First-principles data

the Boltzmann equation for a metal (on r2SCAN's electron-phonon coupling, with PBEsol's spin-orbit correction) predicts that rhombohedral Ta2BC (R-3m) (spin-orbit: if heavy) has a ρph(300 K) of 21.44 μΩ·cm, a phonon-limited resistivity at 300 K along the most conductive direction (r2SCAN, with any spin-orbit correction) of 21.32 μΩ·cm, a r2SCAN electrical resistivity anisotropy ratio (max/min, including any SOC correction) of 1.02, an electron λ_mfp (300 K, r2SCAN, any SOC correction applied) of 5.2 nm, a Drude relaxation time at 300 K (r2SCAN, with any spin-orbit correction) of 6.6 fs and a r2SCAN resistivity of a square wire of width 8 nm at 300 K, including any spin-orbit correction of 34.9 μΩ·cm.

the Boltzmann equation for a metal (on r2SCAN's electron-phonon coupling, with PBEsol's spin-orbit correction) gives hexagonal Hf3C2Te (P6_3/mmc) (spin-orbit: if heavy) a ρph(300 K) of 21.19 μΩ·cm, a phonon-limited resistivity at 300 K along the most conductive direction (r2SCAN, with any spin-orbit correction) of 18.14 μΩ·cm, a r2SCAN electrical resistivity anisotropy ratio (max/min, including any SOC correction) of 1.76, an electron λ_mfp (300 K, r2SCAN, any SOC correction applied) of 15.5 nm, a Drude relaxation time at 300 K (r2SCAN, with any spin-orbit correction) of 24.7 fs and a r2SCAN resistivity of a square wire of width 8 nm at 300 K, including any spin-orbit correction of 46.8 μΩ·cm.